Computed values

1. Fm-3m KCl(110) on Fm-3m CaF2(110): r2SCAN+rVV10 work of separation W_sep 0.372 J m-2, d_min (film–substrate) 2.57 Å, dipole potential step across the interface 0.579 eV
2. β-lithium boronitride, Si-for-N substitution, Wyckoff position 4e at (0.49, 0.2, 0.13): r2SCAN with HSE06 band edges (remark: further charges may be stable) (+1/+3) transition level above the valence band 1.36 eV, (+1/+3) transition level below the conduction band 3.34 eV, (-1/0) acceptor level above the valence band 2.67 eV, (-1/0) acceptor level below the conduction band 2.03 eV